First-principles data

Br7 Cs2 K1 Sn2 (I4/mmm, #139)
functional: r2SCAN+rVV10
CBM effective mass: 0.26 m_e

Cd1 K1 S4 Si1 Tl1 (I222, #23)
functional: TASK
CBM effective mass: 0.75 m_e